Formula, Symmetry, Case, Theory, Remark, Result
cubic In2O3, -, complex of a Ti-for-In substitution and a vacancy on the In sublattice, PBE0, the host may rearrange around Ti_In–v_In(+1), transition level above valence band (+1/-2) 2.14 eV
MgSrSi, Pnma, Li-for-Sr substitution, r2SCAN with HSE06 band edges, -, transition level above valence band (0/-1) 0.01 eV; transition level below conduction band (0/-1) 0.35 eV
PrBO3, Pnma, interstitial Pr, HSE, 4f levels left out, transition level above valence band (+3/+2) 3.89 eV; transition level below conduction band (+3/+2) 2.46 eV; transition level above valence band (+2/+1) 4.64 eV; transition level below conduction band (+2/+1) 1.71 eV; transition level above valence band (+1/0) 4.81 eV; transition level below conduction band (+1/0) 1.54 eV
alpha-CaSiN2, -, N interstitial, HSE, further charges may be stable, transition level above valence band (+3/+1) 0.41 eV; transition level below conduction band (+3/+1) 4.34 eV; transition level above valence band (+1/0) 0.96 eV; transition level below conduction band (+1/0) 3.78 eV; transition level above valence band (0/-1) 1.96 eV; transition level below conduction band (0/-1) 2.79 eV
In3AsSe3, Cm, "I-for-Se substitution, 2a (0.18, 0, 0.09)", r2SCAN+rVV10 with HSE06 band edges, -, transition level above valence band (+1/0) 0.89 eV; transition level below conduction band (+1/0) 0.01 eV
Mg3ZnSe4, P-43m, interstitial Se, r2SCAN+rVV10 with HSE06 band edges, -, transition level above valence band (+2/+1) 0.06 eV; transition level below conduction band (+2/+1) 3.18 eV; transition level above valence band (+1/0) 0.47 eV; transition level below conduction band (+1/0) 2.78 eV; transition level above valence band (0/-2) 2.60 eV; transition level below conduction band (0/-2) 0.65 eV
amorphous Hf18.18La18.18O63.64, -, "Si-for-Hf substitution, site-to-site average", r²SCAN, the same calculation in HSE06 failed its lab check; a learned potential made the glass, transition level above valence band (+1/0) 0.06 eV; transition level above valence band (0/-1) 3.71 eV; transition level above valence band (-1/-2) 3.75 eV; transition level above valence band (0/-2) 3.73 eV
BeZn3O4, Pmn2_1, "vacancy on the Zn sublattice, 2a (0, 0.15, 0)", HSE, -, transition level above valence band (0/-1) 0.70 eV; transition level below conduction band (0/-1) 2.79 eV; transition level above valence band (-1/-2) 1.27 eV; transition level below conduction band (-1/-2) 2.22 eV
In3GaO6, R-3, interstitial In, HSE, further charges may be stable, transition level above valence band (+3/+2) 2.79 eV; transition level below conduction band (+3/+2) 0.21 eV; transition level above valence band (+2/+1) 2.90 eV; transition level below conduction band (+2/+1) 0.09 eV; transition level above valence band (+1/0) 2.97 eV; transition level below conduction band (+1/0) 0.02 eV
Rb2Bi2Se3O9F2, Cm, "F-on-O antisite defect, 2a (0.94, 0, 0.42)", HSE, further charges may be stable, transition level above valence band (+1/0) 2.45 eV; transition level below conduction band (+1/0) 2.07 eV; transition level above valence band (0/-1) 2.68 eV; transition level below conduction band (0/-1) 1.85 eV
BaSiF6, R-3m, Cr on Si's site, HSE, -, transition level above valence band (+1/0) 1.04 eV; transition level below conduction band (+1/0) 9.12 eV; transition level above valence band (0/-1) 3.53 eV; transition level below conduction band (0/-1) 6.63 eV; transition level above valence band (-1/-2) 8.51 eV; transition level below conduction band (-1/-2) 1.65 eV
α-Al2O3, -, complex of a N-for-O substitution and an Y-for-Al substitution, r²SCAN, N_O–Y_Al(+4) may not be converged; the host may rearrange around N_O–Y_Al(+3); the host may rearrange around N_O–Y_Al(+4), transition level above valence band (+4/+3) -0.34 eV
c-Hf3N4, -, Hf interstitial, r2SCAN with HSE06 band edges, further charges may be stable, transition level above valence band (+4/+2) 0.89 eV; transition level below conduction band (+4/+2) 1.06 eV; transition level above valence band (+2/+1) 1.79 eV; transition level below conduction band (+2/+1) 0.15 eV
trigonal Te, -, vacancy, HSE, -, transition level above valence band (+2/+1) 0.02 eV; transition level above valence band (+1/0) 0.11 eV; transition level above valence band (0/-1) 0.18 eV
wurtzite-stannite HgCu2SiSe4, -, Cr-for-Cu substitution, r2SCAN with HSE06 band edges, -, transition level above valence band (+1/0) 0.80 eV; transition level below conduction band (+1/0) 0.25 eV
Ca3N2, R-3c, interstitial Ca, r2SCAN with HSE06 band edges, further charges may be stable, transition level above valence band (+2/+1) 1.64 eV; transition level below conduction band (+2/+1) 0.07 eV; transition level above valence band (+1/0) 1.70 eV; transition level below conduction band (+1/0) 0.02 eV
ordered Hf0.75Ti0.25O2, I-42m, "Ni-for-Hf substitution, crystallographic site 4d, (x, y, z) = (0, 0.5, 0.25)", r2SCAN with HSE06 band edges, -, transition level above valence band (+3/0) 1.07 eV; transition level below conduction band (+3/0) 4.09 eV; transition level above valence band (0/-1) 1.19 eV; transition level below conduction band (0/-1) 3.96 eV; transition level above valence band (-1/-2) 2.06 eV; transition level below conduction band (-1/-2) 3.10 eV
TaBiO4, Pnna, vacancy on the Bi sublattice, r2SCAN with HSE06 band edges, -, transition level above valence band (+3/+2) 0.41 eV; transition level below conduction band (+3/+2) 4.05 eV; transition level above valence band (+2/+1) 0.93 eV; transition level below conduction band (+2/+1) 3.53 eV; transition level above valence band (+1/-3) 1.18 eV; transition level below conduction band (+1/-3) 3.27 eV
ZrO2, Pca2_1, As-for-Zr substitution, r2SCAN with HSE06 band edges, -, transition level above valence band (+1/-1) 2.48 eV; transition level below conduction band (+1/-1) 3.02 eV
KNa2O2H, I4mm, Mg-for-Na substitution, r2SCAN with HSE06 band edges, -, transition level above valence band (+1/0) 3.80 eV; transition level below conduction band (+1/0) 0.04 eV
hexagonal GaTe, P6_3/mmc, vacancy on the Te sublattice, DD-RSH-CAM, -, transition level above valence band (0/-1) 0.65 eV; transition level below conduction band (0/-1) 0.45 eV; transition level above valence band (-1/-2) 0.95 eV; transition level below conduction band (-1/-2) 0.15 eV
2H-AlCuO2, P6_3/mmc, Cu-on-Al antisite defect, DD-RSH-CAM, further charges may be stable, transition level above valence band (0/-1) 0.64 eV; transition level below conduction band (0/-1) 3.70 eV
Zr3O3N2, Cmcm, Zr interstitial, HSE, further charges may be stable, transition level above valence band (+4/+3) 2.54 eV; transition level below conduction band (+4/+3) 1.54 eV; transition level above valence band (+3/+2) 2.93 eV; transition level below conduction band (+3/+2) 1.15 eV; transition level above valence band (+2/+1) 2.97 eV; transition level below conduction band (+2/+1) 1.11 eV
AgBS2, R3c, Si-for-B substitution, DD-RSH-CAM, -, transition level above valence band (+1/-1) 1.63 eV; transition level below conduction band (+1/-1) 2.23 eV
Cd3SiO5, P4/nmm, vacancy on the Si sublattice, r2SCAN with HSE06 band edges, further charges may be stable, transition level above valence band (+4/+3) 0.15 eV; transition level below conduction band (+4/+3) 2.36 eV; transition level above valence band (+3/+2) 0.60 eV; transition level below conduction band (+3/+2) 1.91 eV; transition level above valence band (+2/+1) 1.51 eV; transition level below conduction band (+2/+1) 1.00 eV
Sc2GeSe4, Fd-3m, Sc interstitial, r2SCAN+rVV10 with HSE06 band edges, -, transition level above valence band (+3/+2) 0.25 eV; transition level below conduction band (+3/+2) 1.00 eV
Ga2ZnO4, Imma, "vacancy on the O sublattice, Wyckoff position 8h (0, 0.01, 0.24)", HSE, further charges may be stable, transition level above valence band (+2/0) 2.21 eV; transition level below conduction band (+2/0) 1.16 eV
wurtzite AlN, P63mc, Ge on Al's site next to a vacancy of N, PBE0, -, transition level above valence band (+3/+2) 0.39 eV; transition level above valence band (+2/+1) 3.38 eV; transition level above valence band (+1/0) 3.79 eV; transition level above valence band (0/-2) 5.10 eV
AlCaSiO4F, C2/c, "Cl-for-O substitution, crystallographic site 8f, atomic coordinates (0.2, 0.43, 0.91)", DD-RSH-CAM, -, transition level above valence band (+1/-1) 7.37 eV; transition level below conduction band (+1/-1) 2.25 eV
amorphous InGaZnO4, -, "In on Ga's site, mean over sites", HSE, this method failed its lab check; a learned potential made the glass; only 2 of 6 sites gave a value, transition level above valence band (0/-2) 3.91 eV; transition level below conduction band (0/-2) -1.17 eV
B3 MgS, -, interstitial Li atom, r2SCAN with HSE06 band edges, -, transition level above valence band (+1/0) 4.43 eV; transition level below conduction band (+1/0) 0.10 eV
La2Si2O7, P1, "As-for-Si substitution, 1a (0.46, 0.87, 0.05)", r2SCAN with HSE06 band edges, -, transition level above valence band (+1/-1) 3.50 eV; transition level below conduction band (+1/-1) 2.66 eV; transition level above valence band (-1/-3) 5.83 eV; transition level below conduction band (-1/-3) 0.33 eV